DFT results

r2SCAN+rVV10 run on C16H32CoN2O16P4 [No. 2] finished: Co atomic magnetic moment μ(Co) = 2.61 μB